Calculated properties

Y8C6I9 (C2/m) by r2SCAN+rVV10 => unit cell volume (Z = 2) 1221 Å³, volume per atom 26.54 Å³
C₉H₁₀O₄ (P2₁, monoclinic) by r2SCAN+rVV10 => unit cell volume (46 atoms) 414.5 Å³, volume per atom 9.010 Å³
GaAlY₆Se₄ (C2/m, monoclinic) by SCAN+rVV10 => unit cell volume 588.3 Å³, number of atoms in the cell 24
Rh₄Cr₃V (I4/mmm, tetragonal) by r2SCAN => unit cell volume (16 atoms) 217.6 Å³, volume per atom 13.60 Å³
AlAs (Pa-3) by PBEsol => unit cell volume (Z = 8) 335.1 Å³
Al₂Ga₃P₂Sb₃ (Cm, monoclinic) by PBEsol => unit cell volume (20 atoms) 499.7 Å³
LaOsGe3 (I4mm) by PET-OMat-S (machine-learned potential) => unit cell volume (10 atoms) 206.5 Å³
NbMoN2 (P-6m2) by optB88-vdW => unit cell volume (4 atoms) 42.68 Å³, volume per atom 10.67 Å³
WHfO₅ (I4mm, tetragonal) by PET-OMat-S+D3(BJ) (machine-learned potential) => unit cell volume 274.6 Å³, number of atoms in the cell 14, volume per atom 19.61 Å³
MgTaO3 (Pm-3m) by PBEsol => unit cell volume (Z = 1) 62.53 Å³
vacancy-ordered double perovskite Rb2SnBr6 (Fm-3m) by HSE06 => unit cell volume (Z = 4) 1294 Å³, volume per atom 35.95 Å³
Nd₁₀SiO₄₀As₉ (I4̄, tetragonal) by r2SCAN => unit cell volume (120 atoms) 1522 Å³
PtRbCsCl₆ (F4̄3m, cubic) by r2SCAN => unit cell volume 1053 Å³, number of atoms in the cell 36
bismuth sulfobromide (BiSBr) (P1̄, triclinic) by PET-OMAD-S+D3(BJ) (machine-learned potential) => unit cell volume 152.2 Å³, number of formula units Z 2
VRu8 (I4/mmm) by MACE-MPA-0 (machine-learned potential) => unit cell volume (Z = 2) 251.8 Å³, volume per atom 13.99 Å³
In₂NaCsBr₄ (P2/m, monoclinic) by HSE06 => unit cell volume 309.5 Å³, number of formula units Z 1